According to PBE, MnFePdPt5 (space group #38) has a volume of the unit cell (Z = 2) of 239.8 Å³.
At the r2SCAN level, RhPd5Sn2 (space group #55) shows a volume of the unit cell of 253.9 Å³ and a number of formula units Z of 2.
At the LDA level, PbP (space group #164) shows a volume of the unit cell of 109.1 Å³ and a number of formula units Z of 2.
At the PBE level, NbSi5C3Ge3 (space group #156) shows a volume of the unit cell (Z = 1) of 178.5 Å³ and a volume per atom of 14.88 Å³.
At the PET-MAD-S 1.6 (machine-learned potential) level, HfAgZn (space group #129) shows a volume of the unit cell (6 atoms) of 106.5 Å³ and a volume per atom of 17.76 Å³.
According to r2SCAN+U, RbTiF4 (space group #127) has a volume of the unit cell (Z = 2) of 193.1 Å³ and a volume per atom of 16.09 Å³.
According to optB86b-vdW, Pd3S4Br2 (space group C2/m) has a volume of the unit cell (18 atoms) of 381.6 Å³.
At the r2SCAN+rVV10 level, HgSbAs (space group #160) shows a volume of the unit cell (hexagonal axes, Z = 3) of 258.5 Å³.
At the PET-OMat-S (machine-learned potential) level, ScTa3Nb4 (space group #123) shows a volume of the unit cell of 149.9 Å³ and a number of formula units Z of 1.
According to PBE, BaBeAs2 (space group #44) has a volume of the unit cell of 371.7 Å³, a number of atoms in the cell of 16 and a volume per atom of 23.23 Å³.
At the PBEsol level, HfNiGe2 (space group #31) shows a volume of the unit cell (8 atoms) of 125.0 Å³.
According to HSE06, V3PdN (space group Pm-3m) has a volume of the unit cell (5 atoms) of 58.80 Å³ and a volume per atom of 11.76 Å³.
According to PBE, NiAs-type molybdenum mononitride has a volume of the unit cell of 40.32 Å³ and a number of atoms in the cell of 4.
According to SevenNet-l3i5 (machine-learned potential), CdGeIn4O8 (space group #160) has a volume of the unit cell (hexagonal axes, Z = 3) of 607.3 Å³.
According to PET-OMat-S (machine-learned potential), CoAgAlSb (space group Pmn21) has a volume of the unit cell of 137.9 Å³ and a number of atoms in the cell of 8.
At the PBEsol level, Be2TeO (space group #115) shows a volume of the unit cell (Z = 1) of 53.04 Å³ and a volume per atom of 13.26 Å³.